First-principles data

[r2SCAN meta-GGA] MgSb2Se4 (Pnma): cell volume V (Z = 4) = 752.1 Å³, volume per atom = 26.86 Å³
[SevenNet-0 (machine-learned potential)] orthorhombic tridymite (SiO2) (#20): unit-cell volume = 377.7 Å³, number of formula units Z = 8
[PET-MAD-S 1.6 (machine-learned potential)] tetragonal LiAgCrO4 (#82): conventional cell volume (14 atoms) = 205.9 Å³
[DFT (PBEsol)] rhombohedral B6P (#166): cell volume (hexagonal axes) = 364.2 Å³, number of atoms in the cell = 42
[r2SCAN meta-GGA] monoclinic Mg6Y3ScCo4 (#8): unit cell volume (Z = 2) = 586.1 Å³
[DFT (PBEsol)] CrB (Pnma): unit cell volume (8 atoms) = 65.37 Å³
[r²SCAN+rVV10] monoclinic CsTeSe3 (#14): unit-cell volume = 671.6 Å³, number of atoms in the cell = 20
[DFT-LDA] tetragonal In2SnSe (#122): unit cell volume (Z = 4) = 513.5 Å³
[r²SCAN+SOC] Fr2NbBr6 (Fm-3m): unit cell volume (Z = 4) = 1330 Å³
[DFT (PBEsol)] hexagonal ZnTe (#194): cell volume V (Z = 2) = 91.43 Å³
[DFT (PBE)] monoclinic Cd6STe5 (#8): unit-cell volume = 826.1 Å³, number of formula units Z = 2
[r²SCAN+rVV10] triclinic RbAsSe2 (#2): volume of the conventional unit cell = 507.5 Å³, number of formula units Z = 4
[r2SCAN meta-GGA] YLu2TaO7 (Cmcm): unit cell volume = 561.4 Å³, number of atoms in the cell = 44, volume per atom = 12.76 Å³
[r2SCAN meta-GGA] rhombohedral Nb2WC2 (#160): unit cell volume (hexagonal axes) = 186.6 Å³, number of formula units Z = 3, volume per atom = 12.44 Å³
[r2SCAN meta-GGA] LaGa6 (Pm-3m): cell volume V (Z = 1) = 196.8 Å³, volume per atom = 28.11 Å³
[HSE06 hybrid DFT] TiGaSi (Cmcm): volume of the unit cell (12 atoms) = 178.2 Å³